{"formula": "HfSiO glass (atomic ratio Hf:Si:O = 16.7:16.7:66.7)", "case": "Ti dopant on a Si site, avg. over sites", "xc": "HSE06 hybrid DFT", "remark": "this method missed its lab check; a learned potential made the glass; only 3 of 6 sites gave a value", "vertical (Franck–Condon) +1 → 0 transition level above the VBM [eV]": 2.52, "vertical defect level below E_c, charge state +1 to 0 [eV]": 3.38}
{"formula": "SiO glass (atomic ratio Si:O = 33.3:66.7)", "case": "S dopant on an O site, avg. over sites", "xc": "HSE06 hybrid DFT", "remark": "this method missed its lab check; a learned potential made the glass; HSE06 spreads holes too much in silica", "vertical (Franck–Condon) -1 → 0 transition level above the VBM [eV]": 4.94, "vertical defect level below E_c, charge state -1 to 0 [eV]": 2.55}
{"formula": "AlO glass (atomic ratio Al:O = 40:60)", "case": "Ni dopant on an Al site, avg. over sites", "xc": "HSE06 hybrid DFT", "remark": "this method missed its lab check; a learned potential made the glass", "vertical (Franck–Condon) -2 → -1 transition level above the VBM [eV]": 3.26, "vertical defect level below E_c, charge state -2 to -1 [eV]": 2.20}
{"formula": "amorphous Si3N4", "case": "Bi on Si's site, mean over sites", "xc": "HSE06 hybrid DFT", "remark": "this method missed its lab check in oxides; a learned potential made the glass", "vertical (Franck–Condon) +1 → 0 transition level above the VBM [eV]": 1.76, "vertical defect level below E_c, charge state +1 to 0 [eV]": 2.41, "vertical (Franck–Condon) 0 → -1 transition level above the VBM [eV]": 2.10, "vertical defect level below E_c, charge state 0 to -1 [eV]": 2.07, "vertical (Franck–Condon) -1 → 0 transition level above the VBM [eV]": 0.69, "vertical defect level below E_c, charge state -1 to 0 [eV]": 3.48}
{"formula": "amorphous SrTiO3", "case": "C on O's site, mean over sites", "xc": "HSE06 hybrid DFT", "remark": "this method missed its lab check; a learned potential made the glass", "vertical (Franck–Condon) 0 → +1 transition level above the VBM [eV]": 2.15, "vertical defect level below E_c, charge state 0 to +1 [eV]": 2.65, "vertical (Franck–Condon) -1 → 0 transition level above the VBM [eV]": 1.74, "vertical defect level below E_c, charge state -1 to 0 [eV]": 3.06, "vertical (Franck–Condon) -1 → -2 transition level above the VBM [eV]": 4.50, "vertical defect level below E_c, charge state -1 to -2 [eV]": 0.31}
{"formula": "SiNO glass (atomic ratio Si:N:O = 40:40:20)", "case": "Bi dopant on a Si site, avg. over sites", "xc": "HSE06 hybrid DFT", "remark": "this method missed its lab check in oxides; a learned potential made the glass; only 1 of 6 sites gave a value", "vertical (Franck–Condon) -1 → 0 transition level above the VBM [eV]": 0.34, "vertical defect level below E_c, charge state -1 to 0 [eV]": 4.28}
{"formula": "LaAlO glass (atomic ratio La:Al:O = 20:20:60)", "case": "Co dopant on an Al site, avg. over sites", "xc": "HSE06 hybrid DFT", "remark": "this method missed its lab check; a learned potential made the glass; only 2 of 6 sites gave a value", "vertical (Franck–Condon) -1 → -2 transition level above the VBM [eV]": 5.85, "vertical defect level below E_c, charge state -1 to -2 [eV]": -0.57}
{"formula": "HfO glass (atomic ratio Hf:O = 33.3:66.7)", "case": "Nb dopant on a Hf site, avg. over sites", "xc": "HSE06 hybrid DFT", "remark": "this method missed its lab check; a learned potential made the glass", "vertical (Franck–Condon) +1 → 0 transition level above the VBM [eV]": 4.79, "vertical defect level below E_c, charge state +1 to 0 [eV]": 0.83, "vertical (Franck–Condon) 0 → +1 transition level above the VBM [eV]": 2.60, "vertical defect level below E_c, charge state 0 to +1 [eV]": 3.02, "vertical (Franck–Condon) 0 → -1 transition level above the VBM [eV]": 5.44, "vertical defect level below E_c, charge state 0 to -1 [eV]": 0.17}
{"formula": "GeAsSe glass (atomic ratio Ge:As:Se = 20:30:50)", "case": "electrons trapped by the film itself, avg. over sites", "xc": "HSE06 hybrid DFT", "remark": "this method missed its lab check; a learned potential made the glass; only 3 of 6 sites gave a value", "vertical (Franck–Condon) -2 → -1 transition level above the VBM [eV]": 0.69, "vertical defect level below E_c, charge state -2 to -1 [eV]": 1.02}
{"formula": "amorphous La2O3", "case": "Cr on La's site, mean over sites", "xc": "HSE06 hybrid DFT", "remark": "this method missed its lab check; a learned potential made the glass; only 3 of 6 sites gave a value; often inside a band", "vertical (Franck–Condon) +2 → +3 transition level above the VBM [eV]": -0.21, "vertical defect level below E_c, charge state +2 to +3 [eV]": 4.98}
{"formula": "InO glass (atomic ratio In:O = 40:60)", "case": "interstitial N, avg. over sites", "xc": "HSE06 hybrid DFT", "remark": "this method missed its lab check; a learned potential made the glass; often inside a band", "vertical (Franck–Condon) -2 → -3 transition level above the VBM [eV]": 3.31, "vertical defect level below E_c, charge state -2 to -3 [eV]": -1.24}